{"compound": "TaNb4Mn5", "space_group": "P4/mmm", "method": "r²SCAN", "unit cell volume [Å³]": 141.9, "number of formula units Z": 1, "volume per atom [Å³]": 14.19}
{"compound": "CoMnN2", "space_group": "Pna21, #33", "method": "r²SCAN", "volume of the conventional unit cell (16 atoms) [Å³]": 166.7, "volume per atom [Å³]": 10.42}